Simulation summary

Formula, Space group, observed, Functional, Result
La2YP3, I4/mmm, -, r²SCAN+rVV10, energy above hull 36 meV/atom; cohesive energy 5.71 eV/atom; states at Fermi level 0.04 per eV per atom; unenhanced Sommerfeld coefficient 0.54 mJ/(mol K²); density 4.87 g/cm³
Ce3SiN5, I4/mcm, -, r2SCAN, energy above hull 0.0 meV/atom; cohesive energy 6.10 eV/atom; states at Fermi level 0.44 per eV per atom; unenhanced Sommerfeld coefficient 9.27 mJ/(mol K²); density 7.20 g/cm³
Al2Pd9Te, P4/mmm, -, r2SCAN, energy above hull 57 meV/atom; cohesive energy 4.33 eV/atom; states at Fermi level 0.65 per eV per atom; unenhanced Sommerfeld coefficient 18.5 mJ/(mol K²); density 10.36 g/cm³; formation energy with spin-orbit coupling -0.466 eV/atom
InAu2Ba3, P4/mmm, -, r2SCAN, energy above hull 40 meV/atom; cohesive energy 3.24 eV/atom; states at Fermi level 0.76 per eV per atom; unenhanced Sommerfeld coefficient 10.74 mJ/(mol K²); density 7.51 g/cm³; formation energy with spin-orbit coupling -0.670 eV/atom
Bi3Sn3La2, Pmmm, -, r²SCAN+rVV10, energy above hull 57 meV/atom; cohesive energy 3.91 eV/atom; states at Fermi level 0.64 per eV per atom; unenhanced Sommerfeld coefficient 12.00 mJ/(mol K²); density 8.98 g/cm³; formation energy with spin-orbit coupling -0.600 eV/atom
YSc2Pd4Zn, R-3m, -, r2SCAN, energy above hull 66 meV/atom; cohesive energy 4.56 eV/atom; states at Fermi level 0.66 per eV per atom; unenhanced Sommerfeld coefficient 12.48 mJ/(mol K²); density 7.73 g/cm³
Bi2Sc2Ca2As, I4/mmm, -, r²SCAN+rVV10, energy above hull 120 meV/atom; cohesive energy 4.03 eV/atom; states at Fermi level 0.67 per eV per atom; unenhanced Sommerfeld coefficient 10.99 mJ/(mol K²); density 5.40 g/cm³; formation energy with spin-orbit coupling -1.009 eV/atom
Y2Ni9Al, Cmmm, "YNi4.5Al0.5 (alloy, Haucke compound, P6/mmm): Sommerfeld coefficient = 26.88 mJ/(mol K²) (polycrystal, low-temperature calorimetry)", r2SCAN, energy above hull 3 meV/atom; cohesive energy 4.86 eV/atom; states at Fermi level 0.70 per eV per atom; unenhanced Sommerfeld coefficient 19.9 mJ/(mol K²); density 7.51 g/cm³